Calculated properties

Mn2RhPt9 in P4/mmm | r²SCAN with spin–orbit coupling | MCA constant: 6.71 MJ/m³ | magnetic anisotropy energy (MAE): 3.8 meV per magnetic atom
mercury cadmium sulfide (HgCdS2) in P3m1, trigonal | r²SCAN | lattice thermal conductivity along the a axis at 300 K from the Boltzmann transport equation with r2SCAN: 2.03 W/(m K) | lattice thermal conductivity along the b axis at 300 K (BTE, r2SCAN): 2.03 W/(m K) | c-axis phonon thermal conductivity κph at T = 300 K (Boltzmann transport equation, r²SCAN meta-GGA): 1.34 W/(m K) | cutoff MFP giving half of the total lattice thermal conductivity at 300 K by the BTE with the r2SCAN meta-GGA: 11.6 nm | direction-averaged phonon thermal conductivity of the isotopically pure crystal at 300 K from the Boltzmann transport equation with r2SCAN: 1.82 W/(m K) | r2SCAN BTE 4ph share of heat-carrying phonon scattering at T = 300 K: 38.0 %